formula, symmetry, functional, result
Fe5Pd2PtNi2, P4mm, r2SCAN, conventional cell volume (Z = 1) 128.0 Å³; volume per atom 12.80 Å³
CdGa, P-6m2, TPSS, cell volume V (2 atoms) 41.10 Å³; volume per atom 20.55 Å³
L10 FeNi, P4/mmm, r2SCAN, unit cell volume 22.26 Å³; number of formula units Z 1; volume per atom 11.13 Å³
MgTa3Ru2Pt2, P4/nmm, PBE, cell volume (Z = 2) 260.3 Å³